Simulation summary

crystal & space group & case & method & remark & result & measured \\
\hline
yttrium disilicate (Y$_2$Si$_2$O$_7$) & P2$_1$/m, No. 11 & - & r2SCAN & - & hydrostatic bulk modulus 114 GPa & Y2Si2O7 (γ, P21/c): bulk modulus = 112 GPa (ceramic) \\
Pt$_2$AgAu & C2/m, No. 12 & - & r2SCAN & - & unscreened plasma energy of free electrons 7.15 eV; least unscreened plasma energy over polarisations 6.30 eV; plasmonic quality −ε1/ε2 at 633 nm 0.76; sunlight absorbed by an opaque piece 28 %; daylight through a 10 nm film 29 %; width of hyperbolic range 0.00 eV & - \\
Ca$_2$OsIO$_6$ & C2/m, No. 12 & - & r²SCAN shifted to the HSE06 gap & - & refractive index at long wavelengths 2.73; electronic permittivity 7.45; refractive index at 589 nm 2.24; birefringence at long wavelengths 0.842; birefringence at 589 nm 1.026; onset of direct absorption at 1 per μm 1.30 eV & - \\
Sc$_2$MgAg & Fm$\bar{3}$m, No. 225 & - & r2SCAN & - & calculated band gap 0.00 eV & - \\
VRh$_6$Al & P4/mmm, No. 123 & neutral $\mathrm{Al_{V}}$, 32-atom cell, from the pure elements & r²SCAN+SOC & - & formation energy -0.11 eV & - \\
K$_2$V$_3$O$_8$ & P4bm, No. 100 & - & r²SCAN+U and HSE06 & - & largest longitudinal e 0.63 C/m²; size of hydrostatic d 11.7 pC/N; largest longitudinal g 322 mV m/N; largest thickness coupling k2 10.7 % & - \\
BaH$_2$At & Cm, No. 8 & neutral $\mathrm{At_{i}}$, 32-atom cell & BEEF-vdW & doubtful: the cell, or its vacuum, may be too small for this result & net spin moment of the cell 0.333 μB; largest spin moment on one atom 0.112 μB & - \\
Hf$_4$IrSi & P4/mcc, No. 124 & - & r2SCAN & - & colour CIELAB (L*) 77; colour CIELAB (a*) 1; colour CIELAB (b*) 6; colour CIELAB (C*) 6 & - \\